First-principles data

r2SCAN predicts that Zr63Os (Im-3m) has a volume of the conventional unit cell of 2950 Å³ and a number of formula units Z of 2. r2SCAN predicts that Hf3ScCo2 (Fmm2) has a volume of the conventional unit cell of 430.6 Å³, a number of atoms in the cell of 24 and a volume per atom of 17.94 Å³. GFN1-xTB (tight binding) predicts that B2PN (P-4m2) has a volume of the conventional unit cell of 35.47 Å³ and a number of formula units Z of 1. PET-MAD-S 1.6+D3(BJ) (machine-learned potential) gives K3CsFr2Br6 (C2/m) a volume of the conventional unit cell of 1011 Å³ and a number of formula units Z of 2. r2SCAN predicts that CaLa3Co3C3 (Imm2) has a volume of the conventional unit cell of 406.0 Å³ and a number of formula units Z of 2. HSE06 predicts that Pb2HgI4 (C2/m) has a volume of the conventional unit cell (Z = 2) of 795.2 Å³. r2SCAN predicts that Ta2NaKO6 (Fm-3m) has a volume of the conventional unit cell (40 atoms) of 499.6 Å³. r2SCAN gives K2N2O5 (Ima2) a volume of the conventional unit cell (Z = 4) of 552.2 Å³. PBE predicts that AgRu2Ta (Fm-3m) has a volume of the conventional unit cell (Z = 4) of 250.7 Å³. r2SCAN predicts that SnNi5Sb (P4/mmm) has a volume of the conventional unit cell (7 atoms) of 97.36 Å³ and a volume per atom of 13.91 Å³. PBEsol gives Sn2Ge5Si (C2) a volume of the conventional unit cell of 401.7 Å³ and a number of formula units Z of 2. HISS+SOC gives AlZn2Ta (P4/mmm) a volume of the conventional unit cell of 59.93 Å³ and a number of formula units Z of 1.